Al2 Ga1 N3 in No. 156 | PET-OMat-S (machine-learned potential) | volume of the conventional unit cell (Z = 1) 66.08 Å³
Mo3 Ta1 in No. 225 | GGA-PBEsol | volume of the conventional unit cell 252.9 Å³ | number of formula units Z 4 | volume per atom 15.81 Å³